Computed values

## InGaAs2 in I-42d, interstitial H, in the growth that favours it most
r²SCAN+rVV10 with HSE06 band edges results
remark: further charges may be stable
formation energy at the VBM for charge state +1: 1.31 eV
formation energy at the VBM for charge state -1: 2.90 eV

## Mg4Sb2O9 in P-3c1, Al on Mg's site, site 4d at 1/3 2/3 0.02, in the growth that favours it most
r²SCAN with HSE06 band edges results
remark: further charges may be stable
formation energy at the VBM for charge state +1: -2.44 eV